DFT results

Ag$_2$PdLa$_6$ in Amm2; DFT (r2SCAN); lanthanum 5d density of states at the Fermi energy per eV per lanthanum atom: 1.07; lanthanum 4f density of states at the Fermi energy per eV per lanthanum atom: 0.10; palladium 4d density of states at the Fermi energy per eV per palladium atom: 0.097; silver 4d density of states at the Fermi energy per eV per silver atom: 0.050